Calculated properties

1. Hf₂ON₂ (space group P1), point defect v_N, 1a (0.98, 0.2, 0.92): r2SCAN with HSE06 band edges (remark: further charges may be stable) zero-phonon line energy E_ZPL for capture of a hole by the defect with charge +1 1.86 eV, relaxation energy E_rel (hole capture, initial charge +1) 0.65 eV, average phonon energy ⟨ħω⟩ for hole trapping at a defect of charge +1 49 meV, PL peak position for radiative hole capture by the +1 charge state 1.21 eV
2. cubic Ca₂Si: r2SCAN Frohlich constant for electrons 0.533, electron-polaron binding energy E_b 19 meV, electron effective mass including polaronic renormalisation 0.49 mₑ, mean LO phonon frequency ω_LO 36 meV
3. Mg₈Au₂Ga (space group Immm): r2SCAN V_zz(Ga) -3.16 ×10²¹ V/m², Ga-site field-gradient asymmetry parameter 0.31, unsigned quadrupole coupling constant (QCC) of Ga 13.1 MHz, highest nuclear quadrupole resonance frequency of gallium 6.63 MHz
4. MgSn3Br2Cl6 (space group C2/m): r2SCAN+rVV10 splitting of the top two valence bands 0.45 eV
5. NaSiBO₄ (space group I-4): HSE06 calculated direct band gap 7.88 eV
6. HfZr4Zn5 (space group P4/mmm): HSE06 D(E) averaged from about 0.2 eV below to about 0.2 eV above E_F 0.196 states/eV per atom, G_VRH 56.61 GPa, aggregate Young's modulus Y (VRH) 145.4 GPa, C11 153.9 GPa, C12 90.22 GPa, C13 92.63 GPa
7. LaMg5Pt2 (space group Immm): r2SCAN DOS at the Fermi level 0.51 per eV per atom
8. zincite (ZnO), Ag_Zn–In_Zn complex: r2SCAN binding energy E_b for Ag_Zn⁰ + In_Zn⁺¹ -> (Ag_Zn–In_Zn)⁺¹ (positive if bound) 0.14 eV, binding energy E_b for Ag_Zn⁻¹ + In_Zn⁺¹ -> (Ag_Zn–In_Zn)⁰ (positive if bound) 0.48 eV
9. Ca₃Ni₆Cu₂Al (space group R-3m): r2SCAN V_zz(Ni) -3.46 ×10²¹ V/m², Ni-site field-gradient asymmetry parameter 0.26, unsigned quadrupole coupling constant (QCC) of Ni 13.6 MHz, highest nuclear quadrupole resonance frequency of nickel 6.85 MHz, V_zz(Cu) -5.41 ×10²¹ V/m², Cu-site field-gradient asymmetry parameter 0.00
10. CdTe(110) on a HgCdTe₂(100) [zincblende (110)] substrate, lattice match 2: r2SCAN+rVV10 with HSE06 band edges valence band offset of CdTe with respect to HgCdTe₂ -0.234 eV, conduction band offset of CdTe with respect to HgCdTe₂ 0.625 eV
11. Ca2MnWN4 (space group Pmn21): r2SCAN absolute local spin moment on Mn including SOC 3.77 μB
12. Cs₂Sr₂BiSb (space group P4mm), 300 K: r2SCAN+rVV10 phonon frequency below which 50% of the heat is carried 23 1/cm, phonon frequency below which 90% of the heat is carried 116 1/cm